r2SCAN run on Ti3SnC in Cmcm finished: shear modulus of elasticity = 86 GPa, Young's modulus = 215 GPa
r2SCAN run on Sr2Ni3IrGe4 in P-4m2 finished: shear modulus of elasticity = 48.8 GPa, Young's modulus = 125 GPa, Poisson's ratio ν = 0.28, crystal density = 7.90 g/cm^3, bulk modulus = 94.8 GPa
r2SCAN run on Zr2S in P63/mmc finished: shear modulus of elasticity = 67 GPa, Young's modulus = 172 GPa
r2SCAN+rVV10 run on (O2)BiF6 in P-1 finished: shear modulus of elasticity = 10.1 GPa, Young's modulus = 25.9 GPa, Poisson's ratio ν = 0.28, crystal density = 4.86 g/cm^3, bulk modulus = 18.9 GPa, universal anisotropy index A^U = 1.6